* ZnRhIrTa (space group I4̄m2, no. 119): LDA (remark: doubtful: it includes the strain energy of another functional's geometry) ΔHf -0.59 eV atom⁻¹
* SnPt₂Sc₂Sb (space group P4̄m2, no. 115): r²SCAN ΔHf -1.22 eV atom⁻¹